With r²SCAN, we obtain for NaClF$_{5}$ in Cmcm an ε″ (interband, 0.5 eV) of 0.00, an ε″ (interband, 0.75 eV) of 0.00, an ε″ (interband, 1 eV) of 0.00, an ε″ (interband, 1.25 eV) of 0.00, an ε″ (interband, 1.5 eV) of 0.00 and an ε″ (interband, 2 eV) of 0.03.